r2SCAN+rVV10 shifted to the HSE06 gap predicts that trigonal AcPtI in P3̄m1, No. 164 has a refractive index for 589 nm light polarised normal to the c axis of 4.06 and an index of refraction for c-polarized light (589 nm) of 2.68.
r2SCAN+U, with HSE06's ε∞ gives orthorhombic Mn₂TiO₆ in Pnnm, No. 58 a static relative permittivity of 34.